Calculated properties

## NiAl (space group P213)
DFT-r2SCAN results
r2SCAN electron-phonon resistivity at room temperature in the lowest-resistivity direction: 22.42 μΩ-cm
ρ_max/ρ_min over crystal directions in r2SCAN: 1
electron-phonon resistivity at 77 K in the Ziman approximation: 2.56 μΩ-cm
temperature coefficient of the phonon-limited resistivity at room temperature in r2SCAN: 0.391 % per K
Drude momentum relaxation time at room temperature calculated with r²SCAN: 28.2 fs
plasma energy ħω_p (r2SCAN): 2.78 eV

## hexagonal Re2N (space group P6_3/mmc)
DFT-r2SCAN results
r2SCAN electron-phonon resistivity at room temperature in the lowest-resistivity direction: 21.70 μΩ-cm

## tetragonal LiPdH (space group P4/mmm)
DFT-r2SCAN results
r2SCAN electron-phonon resistivity at room temperature in the lowest-resistivity direction: 2.75 μΩ-cm
ρ_max/ρ_min over crystal directions in r2SCAN: 1.71
ρph(77 K) from Ziman's formula with r2SCAN: 0.37 μΩ-cm
temperature coefficient of the phonon-limited resistivity at room temperature: 0.537 % per K
Drude momentum relaxation time at room temperature calculated with r²SCAN: 28.1 fs
plasma energy ħω_p (r2SCAN): 6.76 eV

## tetragonal CaNiGeH (space group P4/nmm)
DFT-r2SCAN results
r2SCAN electron-phonon resistivity at room temperature in the lowest-resistivity direction: 18.53 μΩ-cm

## cubic PdGa (space group P2_13)
DFT-r2SCAN results
r2SCAN electron-phonon resistivity at room temperature in the lowest-resistivity direction: 14.49 μΩ-cm
ρ_max/ρ_min over crystal directions in r2SCAN: 1
electron-phonon resistivity at 77 K in the Ziman approximation: 2.57 μΩ-cm
temperature coefficient of the phonon-limited resistivity at room temperature in r2SCAN: 0.354 % per K
Drude momentum relaxation time at room temperature calculated with r²SCAN: 15.4 fs
plasma energy ħω_p (r2SCAN): 4.69 eV

## D019 ZrNi3
DFT-r2SCAN results
r2SCAN electron-phonon resistivity at room temperature in the lowest-resistivity direction: 16.06 μΩ-cm
ρ_max/ρ_min over crystal directions in r2SCAN: 1.64
ρph(77 K) from Ziman's formula with r2SCAN: 2.74 μΩ-cm
temperature coefficient of the phonon-limited resistivity at room temperature in r2SCAN: 0.375 % per K
electron momentum relaxation time at room temperature (Drude model): 39.2 fs
plasma energy ħω_p (r2SCAN): 2.40 eV

## orthorhombic Ba4InSn3 (space group Pmm2)
DFT-r2SCAN results
r2SCAN electron-phonon resistivity at room temperature in the lowest-resistivity direction: 58.10 μΩ-cm

## tetragonal HfSiAs (space group P4/nmm)
DFT-r2SCAN results
r2SCAN electron-phonon resistivity at room temperature in the lowest-resistivity direction: 13.38 μΩ-cm
ρ_max/ρ_min over crystal directions in r2SCAN: 5.02
electron-phonon resistivity at 77 K in the Ziman approximation: 2.45 μΩ-cm
temperature coefficient of the phonon-limited resistivity at room temperature in r2SCAN: 0.38 % per K
Drude momentum relaxation time at room temperature calculated with r²SCAN: 9.9 fs
plasma energy ħω_p (r2SCAN): 5.20 eV

## Th3AlSi3H2 (space group P-62m)
DFT-r2SCAN results
r2SCAN electron-phonon resistivity at room temperature in the lowest-resistivity direction: 108.18 μΩ-cm
ρ_max/ρ_min over crystal directions in r2SCAN: 1.1
ρph(77 K) from Ziman's formula with r2SCAN: 17.13 μΩ-cm
temperature coefficient of the phonon-limited resistivity at room temperature: 0.37 % per K
Drude momentum relaxation time at room temperature calculated with r²SCAN: 10.0 fs
plasma energy ħω_p (r2SCAN): 2.10 eV

## ThSnSe (space group P4/nmm)
DFT-r2SCAN results
r2SCAN electron-phonon resistivity at room temperature in the lowest-resistivity direction: 7.92 μΩ-cm
ρ_max/ρ_min over crystal directions in r2SCAN: 17.58
ρph(77 K) from Ziman's formula with r2SCAN: 2.02 μΩ-cm
temperature coefficient of the phonon-limited resistivity at room temperature in r2SCAN: 0.35 % per K
electron momentum relaxation time at room temperature (Drude model): 23.2 fs
plasma energy ħω_p (r2SCAN): 4.27 eV

## ThPb3 (space group Pm-3m)
DFT-r2SCAN results
r2SCAN electron-phonon resistivity at room temperature in the lowest-resistivity direction: 26.17 μΩ-cm
ρ_max/ρ_min over crystal directions in r2SCAN: 1
ρph(77 K) from Ziman's formula with r2SCAN: 6.16 μΩ-cm
temperature coefficient of the phonon-limited resistivity at room temperature in r2SCAN: 0.34 % per K
Drude momentum relaxation time at room temperature calculated with r²SCAN: 4.3 fs
plasma energy ħω_p (r2SCAN): 6.63 eV

## orthorhombic Na2RhH3 (space group Immm)
DFT-r2SCAN results
r2SCAN electron-phonon resistivity at room temperature in the lowest-resistivity direction: 5.39 μΩ-cm
ρ_max/ρ_min over crystal directions in r2SCAN: 75.69
ρph(77 K) from Ziman's formula with r2SCAN: 1.15 μΩ-cm
temperature coefficient of the phonon-limited resistivity at room temperature: 0.46 % per K
Drude momentum relaxation time at room temperature calculated with r²SCAN: 42.7 fs
plasma energy ħω_p (r2SCAN): 3.59 eV